DFT results

When Zr8Co2Pt [C2/m] is calculated with r²SCAN, the worst-axis ρ0λ is 26.5 ×10⁻¹⁶ Ω m².

We ran r2SCAN+SOC on VFe6Rh [P4/mmm] and found that its magnetocrystalline anisotropy K is 0.11 MJ/m³, its MAE is 0.0095 meV per magnetic atom, its anisotropy field Ba is 0.16 T, its magnetic hardness parameter √(K/(μ₀M_s²)) is 0.21, its BH_max limit is 197 kJ/m³ and its spin magnetisation is 1.75 T.

When Al_Ti in Ti2SnO6 [P-31m] is calculated with r2SCAN with HSE06 band edges (remark: further charges may be stable), the number of unpaired electrons in the 0 charge state is 1 and the number of unpaired electrons in the -1 charge state is 0.00.

We ran r²SCAN on TiNb15Co16Ge12Si4 [I-43m] and found that its compression modulus is 196 GPa.

We ran r2SCAN+rVV10 on C10H14O2 [P2_1/c] and found that its E_hull is 160 meV/atom, its cohesive energy is 4.65 eV atom⁻¹ and its mass density is 1.28 g cm⁻³.

We ran r²SCAN on G-phase Nb6Co16Si7 and found that its ⟨q_Bader⟩(Nb) is 1.18 e, its ⟨q_Bader⟩(Co) is -0.48 e and its ⟨q_Bader⟩(Si) is 0.08 e.

When Ba4BiSbO8 [Cmmm] is calculated with r²SCAN, the volume per atom is 17.7 Å^3/atom.

When v_Sc in ScGa7N8 [Cm] is calculated with HSE06, the zero-phonon line for hole capture in charge state -1 is 1.75 eV, the reorganisation energy λ for hole capture by a centre of charge -1 is 0.46 eV, the average vibrational quantum for hole capture by a center of charge -1 is 52 meV, the lower limit on the Huang–Rhys factor for hole capture by a center of charge -1 is 8.8, the classical hole capture barrier (q = -1) is 0.91 eV and the emission maximum assuming radiative hole capture by a center of charge -1 is 1.30 eV.